{"formula": "Ho2O2S (holmium oxysulfide)", "sg": "No. 164", "case": "absolute temperature 600 K", "xc": "r2SCAN meta-GGA", "cubic forces at classical thermal displacements percent of harmonic": 20, "four phonon percent of heat carrying phonons scattering": 8, "tunnelling percent of conductivity": 2}
{"formula": "wurtzite magnesium selenide", "sg": "No. 186", "case": "absolute temperature 300 K", "xc": "r2SCAN+rVV10", "cubic forces at classical thermal displacements percent of harmonic": 21, "four phonon percent of heat carrying phonons scattering": 19, "tunnelling percent of conductivity": 0.00}
{"formula": "Pb4ZrTi3O12 (PZT 25/75)", "sg": "No. 107", "case": "absolute temperature 300 K", "xc": "r2SCAN meta-GGA", "cubic forces at classical thermal displacements percent of harmonic": 14, "four phonon percent of heat carrying phonons scattering": 25}
{"formula": "Cr2(CN2)3", "sg": "R-3c", "case": "at 300 K", "xc": "r2SCAN meta-GGA", "cubic forces at classical thermal displacements percent of harmonic": 15}
{"formula": "L10-ordered GaMn", "case": "absolute temperature 300 K", "xc": "r2SCAN meta-GGA", "cubic forces at classical thermal displacements percent of harmonic": 18, "four phonon percent of heat carrying phonons scattering": 17, "tunnelling percent of conductivity": 0.00}
{"formula": "SiNF", "sg": "No. 31", "case": "absolute temperature 600 K", "xc": "r2SCAN+rVV10", "cubic forces at classical thermal displacements percent of harmonic": 17, "four phonon percent of heat carrying phonons scattering": 23, "tunnelling percent of conductivity": 2}
{"formula": "SmBS3", "sg": "No. 33", "case": "absolute temperature 300 K", "xc": "r2SCAN meta-GGA", "cubic forces at classical thermal displacements percent of harmonic": 16, "four phonon percent of heat carrying phonons scattering": 16, "tunnelling percent of conductivity": 12}
{"formula": "PrCsS2", "sg": "No. 166", "case": "absolute temperature 300 K", "xc": "r2SCAN+rVV10", "cubic forces at classical thermal displacements percent of harmonic": 22, "four phonon percent of heat carrying phonons scattering": 11, "tunnelling percent of conductivity": 2}